DFT results

Calculations on rhombohedral Ni-Al compound Ni<sub>5</sub>Al<sub>2</sub> (R-3m, rhombohedral) with HSE06 hybrid DFT yield a volume of the unit cell (hexagonal axes, Z = 3) of 234.6 Å³.

With r2SCAN meta-GGA, we obtain for monoclinic zirconium tantalum carbide (Zr<sub>4</sub>Ta<sub>2</sub>C<sub>5</sub>) (C2/m, monoclinic) a unit cell volume of 295.9 Å³ and a number of formula units Z of 2.

With r2SCAN meta-GGA, we obtain for monoclinic Rb<sub>4</sub>P<sub>2</sub>O<sub>7</sub> (Cm, monoclinic) a volume of the conventional unit cell (26 atoms) of 493.2 Å³.

With r²SCAN+rVV10, we obtain for rock-salt KBr (Fm-3m) a conventional cell volume of 279.8 Å³ and a number of atoms in the cell of 8.